Simulation summary

compound	space group	method	remark	net moment [μB/formula unit]
tetragonal Sc5Ge3	I4/mcm	r²SCAN	-	1.03
tetragonal Ta5B2P	I4/mcm	GGA-PBE	-	0.00
triclinic Ca5VP4	P-1	r²SCAN	-	0.00
rhombohedral ZnNiGe2O6	R3	r2SCAN+U	-	0.00
cubic CuHf4S8	F-43m	r²SCAN	-	0.00
orthorhombic IrCo2NiAl4	Pmm2	r²SCAN	another spin order may be lower	1.49
monoclinic Hg3(AsF6)2	C2/m	r2SCAN+D4	-	0.00
hexagonal PdCoNi2	P-6m2	GGA-PBE	another spin order may be lower	3.36
D019 Fe3Ge	P63/mmc	r²SCAN	-	7.63
double perovskite LiLa2RuO6	-	r2SCAN+rVV10	other calculations of this phase find no net moment	3.0
hexagonal Hf2Ti2Cu3	P6/mmm	r²SCAN	the magnetic order is undecided	0.00
NdRe2Si2B	P4/mmm	r²SCAN	4f moments left out	0.00
PrVO4	I41/amd	r²SCAN	4f moments left out	0.00
molybdenite (MoS2)	P63/mmc	r2SCAN+rVV10	-	0.00
trigonal Mn4Ni5Al3	P3m1	r²SCAN	-	10.13
orthorhombic Na2MnInF7	Ima2	r²SCAN	-	0.00